Calculations on Pd₃Ni₅Si₈ (space group Cm) with LDA yield a volume of the conventional unit cell (32 atoms) of 404.0 Å³.

Calculations on Ga₄Al₂O₉ (space group P3̄c1) with r2SCAN yield a volume of the conventional unit cell (Z = 2) of 277.8 Å³.

Calculations on ZrCuAg (space group I4mm) with PET-OMAD-S (machine-learned potential) yield a volume of the conventional unit cell of 99.80 Å³ and a number of formula units Z of 2.

With MACE-MPA-0 (machine-learned potential), we obtain for SrPbSn₂O₆ (space group P4₂/mcm) a volume of the conventional unit cell of 276.2 Å³, a number of formula units Z of 2 and a volume per atom of 13.81 Å³.

Calculations on ScWO4 (space group P-1) with r2SCAN yield a volume of the conventional unit cell (12 atoms) of 137.8 Å³.

Calculations on CuPt₂Si (space group C2/m) with MACE-MPA-0 (machine-learned potential) (remark: doubtful: it relaxed to a cell whose proportions differ from the given one's by over 8%) yield a volume of the conventional unit cell (16 atoms) of 224.7 Å³.

With PET-MAD-S 1.6 (machine-learned potential), we obtain for SbNbC₂ (space group P6₃mc) (remark: doubtful: it relaxed to a cell whose proportions differ from the given one's by over 8%) a volume of the conventional unit cell (Z = 2) of 146.2 Å³.

Calculations on Cd7PdCl12F6 (space group P312) with HSE06+D3 yield a volume of the conventional unit cell (Z = 1) of 538.5 Å³ and a volume per atom of 20.71 Å³.

Calculations on ScGaN2 (space group P3m1) with PET-OMAD-S (machine-learned potential) yield a volume of the conventional unit cell of 51.07 Å³ and a number of atoms in the cell of 4.

Calculations on C15 HfW₂ (space group Fd3̄m) with r2SCAN yield a volume of the conventional unit cell of 436.5 Å³ and a number of formula units Z of 8.

With HSE06, we obtain for Na₄Ag₂Se₃ (space group Immm) a volume of the conventional unit cell of 438.5 Å³ and a number of atoms in the cell of 18.

With r2SCAN, we obtain for Pt2MnIn (space group I4/mmm) a volume of the conventional unit cell of 129.0 Å³ and a number of atoms in the cell of 8.

With r2SCAN, we obtain for Ti₂BP (space group P6₃/mmc) a volume of the conventional unit cell of 107.7 Å³ and a number of atoms in the cell of 8.

With r2SCAN, we obtain for BaCuGe (space group Pnma) a volume of the conventional unit cell (12 atoms) of 316.2 Å³.

With EAM (force field), we obtain for Ti₃WPd₂ (space group Cmmm) (remark: doubtful: it relaxed to a cell whose proportions differ from the given one's by over 8%) a volume of the conventional unit cell of 202.4 Å³ and a number of atoms in the cell of 12.

Calculations on BiInSe₃ (space group R3m) with PET-MAD-S 1.6+D3(BJ) (machine-learned potential) yield a volume of the conventional unit cell (hexagonal axes) of 401.0 Å³, a number of formula units Z of 3 and a volume per atom of 26.73 Å³.

With PET-MAD-S 1.6+D3(BJ) (machine-learned potential), we obtain for Bi3SbTe6 (space group Cm) a volume of the conventional unit cell of 689.9 Å³ and a number of formula units Z of 2.

With PET-OMat-S (machine-learned potential), we obtain for Sn5Se4Te (space group Immm) a volume of the conventional unit cell of 575.9 Å³, a number of atoms in the cell of 20 and a volume per atom of 28.79 Å³.

Calculations on LaY₃ (space group R3̄m) with r2SCAN yield a volume of the conventional unit cell (hexagonal axes) of 1260 Å³, a number of atoms in the cell of 36 and a volume per atom of 34.99 Å³.

Calculations on Th₃Zr₂Pt₅Sn₅ (space group P3m1) with r2SCAN yield a volume of the conventional unit cell (15 atoms) of 356.8 Å³.

With r2SCAN, we obtain for Pb2YSbO6 (space group C2/c) a volume of the conventional unit cell of 578.4 Å³, a number of atoms in the cell of 40 and a volume per atom of 14.46 Å³.

Calculations on SnGe6Si (space group Amm2) with PBEsol yield a volume of the conventional unit cell (16 atoms) of 381.7 Å³.

With r2SCAN, we obtain for ScZr₂Fe₉ (space group R3̄m) a volume of the conventional unit cell (hexagonal axes, Z = 3) of 514.8 Å³ and a volume per atom of 14.30 Å³.

With r2SCAN, we obtain for In₃Sn₄P₃Se₄ (space group P1) a volume of the conventional unit cell (28 atoms) of 753.8 Å³ and a volume per atom of 26.92 Å³.